First-principles data

Crystal  Symmetry  Functional  Result
Cu2HgSiSe4  I-4, #82  PBE+D3  cell volume 369.4 Å³; number of atoms in the cell 16
LaBiNiGeO6  R3, #146  r2SCAN+U  cell volume V (hexagonal axes) 354.6 Å³; number of atoms in the cell 30; volume per atom 11.82 Å³
Ga4AlP3Sb2  R3m, #160  HISS  conventional cell volume (hexagonal axes) 696.3 Å³; number of formula units Z 3; volume per atom 23.21 Å³
Ta3Mo  Fm-3m, #225  PET-OMAD-S (machine-learned potential)  unit cell volume (Z = 4) 271.0 Å³
K8Bi3Ta5O24  C2/m, #12  DFT-HSE06  volume of the conventional unit cell 1226 Å³; number of atoms in the cell 80; volume per atom 15.32 Å³
Tm3V2Fe2  Pbcm, #57  DFT-PBE  unit cell volume 545.2 Å³; number of atoms in the cell 28; volume per atom 19.47 Å³
Cs2PbO2  P-1  r2SCAN+rVV10  unit cell volume (Z = 4) 555.0 Å³
Ba2LaTi3O8  P4/mmm  PW91  cell volume V 190.1 Å³; number of formula units Z 1
Au3Ge  Pmmn, #59  DFT-PBEsol  unit-cell volume 137.8 Å³; number of formula units Z 2
As2Se3  Pnma  HSE06+D3  unit cell volume 457.0 Å³; number of formula units Z 4; volume per atom 22.85 Å³
Ti8FeCu3  P4/mmm, #123  DFT-r2SCAN  cell volume V 179.2 Å³; number of formula units Z 1
TlAlNAs  R3m, #160  DFT-PBEsol  unit cell volume (hexagonal axes, 24 atoms) 442.9 Å³; volume per atom 18.46 Å³
CaSiN2  Pna21  DFT-HSE06  unit cell volume (Z = 4) 198.2 Å³
Sc5Ga4  C2/m  DFT-HSE06  conventional cell volume (Z = 2) 356.4 Å³
YScO3  Imma, #74  vdW-DF3-opt1  unit-cell volume 247.3 Å³; number of atoms in the cell 20; volume per atom 12.37 Å³
Mg3Ir2RhSi3  P-62m, #189  DFT-r2SCAN  unit cell volume (9 atoms) 132.2 Å³; volume per atom 14.69 Å³